First-principles data

Ti3ZnO (Cmcm) was studied in DFT-r2SCAN, where its shear modulus equals 97.7 GPa, its Young's modulus equals 243 GPa, its Poisson ratio equals 0.25, its density equals 5.58 g/cm³, its hydrostatic bulk modulus equals 159 GPa and its universal anisotropy index equals 0.22.